Computed values

La2InGaSe5 (Cmc21) | r²SCAN+rVV10 | formation energy -1.5 eV/atom
Bi₃Cs₃S₅Se (Cm) | PBEsol | bulk modulus B_0 39 GPa
CaH₅KNa₂ (Immm) | PBEsol | lowest optical phonon frequency at Γ (imaginary shown as negative) -171.7 cm^-1 | mean high-frequency relative permittivity 3.158 | orientationally averaged refractive index in the long-wavelength limit 1.777
K₂LiNa₂O₆Re (C2/m) | r2SCAN | Na quadrupolar coupling magnitude 3.12 MHz | highest Na NQR frequency 1.74 MHz | zz component of the Li electric-field-gradient tensor in its principal axis system 0.33 ×10²¹ V/m² | asymmetry parameter η of the Li EFG tensor 0.34 | Li quadrupolar coupling magnitude 0.320 MHz | highest Li NQR frequency 0.163 MHz
La2Mg4NiCu (Amm2) | r2SCAN | calculated band gap E_g 0.0 eV
Ca2Rh3Pt2B4 (Fmmm) | PBEsol | θ_D from elastic constants 378.2 K
Ir₂La₂Y₃ (C2/m) | r2SCAN | iridium 5d occupation number per atom 8.1 | iridium 5d band centre (filled states only, Fermi level at zero) -2.75 eV
Br₆CaCsNp (P3̄1c) | r²SCAN+rVV10 | abs(m_spin) on Np (SOC) 3.64 Bohr magnetons | total spin magnetization with SOC 3.88 μB per formula unit
Cr₂Pt₉Sb (P4/mmm) | r2SCAN | D(E_F) with spin-orbit interaction 0.88 per eV per atom
GeP₂Zr₆ (P6̄2m) | r2SCAN | optical dielectric constant (real part, 633 nm) -6.1 | ε″(633 nm) 30
AuNiPt (I4mm) | r2SCAN | reflectivity at 450 nm 64 % | reflectivity at 550 nm 65 % | reflectivity at 633 nm 68 % | reflectivity at 650 nm 68 %
scandium orthovanadate (P2/c), electrons as charge carriers | HSE06 with spin–orbit coupling | thermopower S with 1e+18 carriers/cm³ at room temperature -702 μV K⁻¹ | thermopower S with 1e+19 carriers/cm³ at room temperature -504 μV K⁻¹ | thermopower S with 1e+20 carriers/cm³ at room temperature -309 μV K⁻¹ | thermopower S with 1e+21 carriers/cm³ at room temperature -137 μV K⁻¹
CoGaV₂ (Immm) | MACE-MPA-0 (machine-learned potential) (remark: doubtful: it relaxed to a cell whose proportions differ from the given one's by over 8%) | isotropic shear modulus μ (Hill approximation) 70.74 GPa | Young's modulus (Voigt–Reuss–Hill average) 186.6 GPa | Poisson's ratio (Hill) 0.319 | polycrystalline P-wave velocity 5.947 km s⁻¹ | v_t (polycrystal) 3.066 km s⁻¹ | θ_D from elastic constants 437.9 K
Ba₃CuO₉Pu₂ (C2/m) | r2SCAN | effective electron mass in the b direction 16 mₑ
C₁₂H₂₈Cl₂CuN₄O₂ (P1̄) | r²SCAN+rVV10 | minimum nitrogen–hydrogen bond distance d_min 1.02 angstrom | minimum hydrogen–carbon bond distance d_min 1.09 angstrom | minimum carbon–oxygen bond distance d_min 1.43 angstrom | minimum nitrogen–carbon bond distance d_min 1.46 angstrom | minimum nitrogen–copper bond distance d_min 1.97 angstrom | minimum copper–chlorine bond distance d_min 2.38 angstrom
Sr2AlNbO6 (P4/mmm), -2% uniaxial strain along [001] | HSE12 | calculated band gap E_g 2.2 eV
La4Ni3Pb4 (R3) | r2SCAN | DOS at E_F 0.70 per eV per atom
Ag2AlTeSe4 (P1) | r²SCAN+rVV10 | minimum aluminum–selenium bond distance d_min 2.37 angstrom | minimum silver–selenium bond distance d_min 2.55 angstrom | minimum tellurium–selenium bond distance d_min 2.60 angstrom
Ba2S3 (I41md) | r2SCAN | powder SHG coefficient 10.4 pm/V | largest nonlinear optical coefficient d with fundamental and second harmonic polarised in the same direction 22.4 pm/V | Miller δ 0.176 pm/V
LiSr2RuO6 (Fm-3m), neutral Ru vacancy, 40-atom cell, from the pure elements | PET-OMat-S (machine-learned potential) | formation energy E_f 10.8 eV
Ba₆Ge₂O (P2₁/c) | HSE06 | calculated band gap E_g 0.3 eV
O₈P₂SnSr (C2/c), substitutional La impurity at the Sr site, growth conditions most conducive to defect formation | r²SCAN with HSE06 band edges (remark: further charges may be stable) | defect formation energy E^f for a mid-gap Fermi level -0.02 eV
Ag₆InMg₅ (Immm) | r2SCAN | stiffness matrix element C44 56.3 GPa | stiffness matrix element C55 15.3 GPa | stiffness matrix element C66 56.0 GPa
Ac2MgMoO6 (P-1) | r²SCAN+U | abs(m_spin) on Mo (SOC) 1.08 Bohr magnetons